Computed values

formula, space group, theory, result
Nb-Co compound NbCo, P4/mmm, BEEF-vdW, unit cell volume 28.33 Å³; number of atoms in the cell 2
Hf₃Br₂Cl₄, P3m1, rev-vdW-DF2, conventional cell volume (9 atoms) 201.4 Å³; volume per atom 22.38 Å³
AlGaInBAs₄, I4̄, GFN1-xTB (tight binding), volume of the conventional unit cell (Z = 2) 325.6 Å³
Zn₃Mg₃S₂Se₂Te₂, P1, MACE-MPA-0 (machine-learned potential), unit cell volume (Z = 1) 312.9 Å³
HfTa3C3Bi2, P3m1, r2SCAN+rVV10, unit cell volume (Z = 1) 147.7 Å³
yttrium zirconium nitride (Y₈ZrN₆), R3̄, r2SCAN+rVV10, cell volume V (hexagonal axes) 798.8 Å³; number of atoms in the cell 45
Rb-Na-Bi compound Rb₂NaBi, Cmcm, DFT (PBEsol), unit-cell volume 679.0 Å³; number of atoms in the cell 16
Ti4RuAl5, P4/mmm, r2SCAN meta-GGA, unit-cell volume (Z = 1) 156.5 Å³
Ta-Al compound TaAl, P2₁/m, DFT (PBEsol), unit cell volume (4 atoms) 65.58 Å³; volume per atom 16.39 Å³
Zr-Au-Al compound ZrAuAl, P6̄m2, DFT-LDA, unit-cell volume (Z = 1) 53.21 Å³
LiIn3, Pm-3m, DFT (PBEsol), unit cell volume (4 atoms) 88.92 Å³
B2 SiCo, -, PET-OMat-S (machine-learned potential), unit cell volume (2 atoms) 21.60 Å³
Ca-Ta-Ni compound CaTaNi₆, P4/mmm, DFT (PBEsol), unit cell volume 100.9 Å³; number of formula units Z 1
hcp Mg, P63/mmc, r2SCAN meta-GGA, volume of the unit cell 45.16 Å³; number of atoms in the cell 2
thiospinel Sc₂MnS₄, -, r2SCAN+rVV10, volume of the conventional unit cell 1180 Å³; number of formula units Z 8
tungsten carbide, P6₃mc, DFT (PBE), unit-cell volume 50.69 Å³; number of formula units Z 2